Computed values

With r²SCAN, we obtain for RuSn₂ [I4/mcm, tetragonal] a formation energy of -0.09 eV/atom.
Calculations on CaC2-type BaO₂ with HSE yield a formation energy of -1.91 eV/atom. As measured, it has a formation enthalpy of -629.7 kJ/mol (298 K).
With MACE-MPA-0 (machine-learned potential), we obtain for ZrHf3Si4 [Cmc21] a formation energy of -0.86 eV/atom.
Calculations on YInSb₂O₈ [P2/c, monoclinic] with HSE yield a formation energy of -1.98 eV/atom.
Calculations on SrSc₂Te₄ [P2/m, monoclinic] with r2SCAN+rVV10 yield a formation energy of -1.58 eV/atom.
Calculations on RuP₂ [Immm, orthorhombic] with MACE-MPA-0 (machine-learned potential) yield a formation energy of -0.23 eV/atom.
Calculations on K₇Au₆ [I4/mmm, tetragonal] with GGA-PBE yield a formation energy of -0.27 eV/atom.
With r²SCAN, we obtain for GeMo2Si3N8 [Pm] a formation energy of -0.91 eV/atom.
With GGA-PBEsol, we obtain for LaCuSi [P6̄m2, hexagonal] a formation energy of -0.61 eV/atom.
Calculations on Ni₅Al₆Si₄ [I4/mmm, tetragonal] with r²SCAN yield a formation energy of -0.47 eV/atom.
Calculations on Tl₃Mn₂As₂F₁₃ [C2/m, monoclinic] with r2SCAN+U yield a formation energy of -2.38 eV/atom.
With r²SCAN, we obtain for CaPbSn [R3m, rhombohedral] a formation energy of -0.48 eV/atom.
With r2SCAN+rVV10, we obtain for UAsS [P4/nmm] a formation energy of -1.47 eV/atom.
With r2SCAN+rVV10, we obtain for LiYI₄ [P2/m, monoclinic] a formation energy of -1.53 eV/atom.
Calculations on TcO₃ [Pm3̄m, cubic] with r²SCAN yield a formation energy of -1.45 eV/atom.
Calculations on LuZnSn [F4̄3m, cubic] with r²SCAN (remark: doubtful: it includes the strain energy of another functional's geometry) yield a formation energy of -0.35 eV/atom.